Computed values

Calculations on orthorhombic BaAgScTe3 [Cmcm, No. 63] with r2SCAN+rVV10 yield a total magnetic moment of 0.00 μB/formula unit. With DFT-r2SCAN, we obtain for orthorhombic ThNi [Pnma, No. 62] a total magnetic moment of 0.1 μB/formula unit. Calculations on tetragonal RbMnS2 [I-4m2, No. 119] with DFT (LDA) (remark: not the ground state) yield a total magnetic moment of 0.00 μB/formula unit. With r2SCAN+D4, we obtain for MoAsTe [P63/mmc] a total magnetic moment of 0.00 μB/formula unit. With r2SCAN+U, we obtain for CuNiRu2O6 [P-1] a total magnetic moment of 1.0 μB/formula unit. With r2SCAN+U, we obtain for Rb2NaCoCl6 [Immm] a total magnetic moment of 0.00 μB/formula unit. Calculations on hexagonal Zr2Co12P7 [P-6, No. 174] with DFT-r2SCAN yield a total magnetic moment of 7.3 μB/formula unit. With DFT-PBEsol, we obtain for tetragonal Cr3Pt5 [P4/mmm, No. 123] (remark: doubtful: it relaxed to a cell whose proportions differ from the given one's by over 8%; another spin order may be lower) a total magnetic moment of 0.62 μB/formula unit. Calculations on cubic KTaO3 with r2SCANh yield a total magnetic moment of 0.00 μB/formula unit. Calculations on Fe6GaSn [P-6m2] with optB88-vdW (remark: another spin order may be lower) yield a total magnetic moment of 13.38 μB/formula unit. Calculations on cubic Y2Ru2O7 [Fd-3m, No. 227] with DFT-r2SCAN (remark: the magnetic order is undecided) yield a total magnetic moment of 0.00 μB/formula unit. With DFT-r2SCAN, we obtain for orthorhombic CaCoTa2N4 [Cmcm, No. 63] a total magnetic moment of 0.00 μB/formula unit. With DFT-r2SCAN, we obtain for hexagonal Ba3NiP2O9 [P63/mmc, No. 194] (remark: another spin order may be lower) a total magnetic moment of 2.01 μB/formula unit. With DFT-r2SCAN, we obtain for orthorhombic NaBi2FeS5 [Cccm, No. 66] a total magnetic moment of 0.00 μB/formula unit. Calculations on orthorhombic Y3SbO7 [Cmcm, No. 63] with DFT-r2SCAN yield a total magnetic moment of 0.00 μB/formula unit. Calculations on tetragonal Ti2Nb2Hg [I4/mmm, No. 139] with r2SCAN+rVV10 yield a total magnetic moment of 0.00 μB/formula unit. Calculations on monoclinic HgIn2SeS3 [P21/m, No. 11] with r2SCAN+rVV10 yield a total magnetic moment of 0.00 μB/formula unit. With DFT-r2SCAN, we obtain for orthorhombic Mn2Co [Pnma, No. 62] a total magnetic moment of 0.00 μB/formula unit. Calculations on Cs4Ga2Se5 [P-1] with r2SCAN+rVV10 yield a total magnetic moment of 0.00 μB/formula unit. Calculations on tetragonal Al2SnSe [I-42d, No. 122] with DFT-r2SCAN yield a total magnetic moment of 0.00 μB/formula unit. With DFT-r2SCAN, we obtain for tetragonal NaLiMn2As2 [P4/nmm, No. 129] a total magnetic moment of 0.00 μB/formula unit. Calculations on tetragonal Fe2PtGe [P4/mmm, No. 123] with DFT-r2SCAN yield a total magnetic moment of 5.77 μB/formula unit. With DFT-PBE, we obtain for NiIr2Sn2 [I41/amd] a total magnetic moment of 0.00 μB/formula unit. With r2SCANh, we obtain for rhombohedral Ca2CoMnO6 [R-3, No. 148] a total magnetic moment of 0.00 μB/formula unit.